Crystal; Symmetry; Theory; Remark; Result
VSeTe; P-3m1; LDA (VWN); another spin order may be lower; total magnetic moment per formula unit 0.78 μB
Cu2MoO5; I41/a; r²SCAN+U; -; total magnetic moment per formula unit 0.00 μB
Fe7Ni intermetallic; Pmmm; r2SCAN; another spin order may be lower; net moment per formula unit 19.80 μB
Rb4Cu3FeF12; Amm2; r2SCAN; another spin order may be lower; net magnetic moment 4.04 μB/formula unit
GdIr2Ga3; Cmcm; PBE+U; -; M_tot per f.u. 0.00 Bohr magnetons
gadolinium copper silicide (GdCuSi2); Cmcm; r2SCAN; -; magnetic moment 0.00 μB per formula unit
potassium sodium cobalt selenide (KNaCo4Se4); C2/m; PBE; "doubtful; another spin order may be lower"; total magnetic moment per formula unit 4.13 μB
V4BC2; Cmcm; r2SCAN; -; total magnetic moment 0.00 μB/formula unit
HfGeS; P4/nmm; r2SCAN; -; magnetic moment 0.00 μB per formula unit
silver tantalate; R-3c; r²SCAN+rVV10; -; total magnetic moment per formula unit 0.00 μB
ErOBr; P4/nmm; HSE06+D3; 4f moments left out; total magnetic moment 0.00 μB per formula unit
RuAl4; P-421c; r2SCAN; -; total spin moment 0.00 μB/formula unit